Calculated properties

Within DFT (r2SCAN), Nd3Si2O8Cl (space group C2/c) is found to have an occupation n_5d per Nd atom of 1.1, a VBM-referenced center of mass of the occupied Nd 5d partial DOS of -2.43 eV, an occupation n_3p per Si atom of 0.8, a VBM-referenced center of mass of the occupied Si 3p partial DOS of -3.57 eV, an occupation n_2p per O atom of 5.0 and a VBM-referenced center of mass of the occupied O 2p partial DOS of -1.95 eV.